DFT results

At the BLYP level, wurtzite CdTe in P63mc shows a cell volume (Z = 2) of 155.3 Å³.